{"formula": "Ni2SiP", "sg": "P21/c", "xc": "r2SCAN meta-GGA", "nearest neighbours (Ni–P) [Å]": 2.22, "nearest neighbours (Ni–Si) [Å]": 2.32}
{"formula": "(010) Sc2Se2S surface", "sg": "C2/m", "case": "outermost layer ScSe2, subsurface Sc2S2, from the bulk band edges", "xc": "HSE06 hybrid DFT", "surface electron affinity [eV]": 4.22}
{"formula": "Ti3V2O9", "sg": "C2/c", "xc": "r2SCAN+U", "energy above hull [meV/atom]": 14, "density [g/cm³]": 4.45, "measured": "density 4.48 g/cm³ (schreyerite, calculated from X-ray cell)"}
{"formula": "Fr2ScInI6", "sg": "Fm-3m", "case": "using the Fr2YInI6 cell parameters", "xc": "DD-RSH-CAM", "calculated smallest direct gap [eV]": 4.008}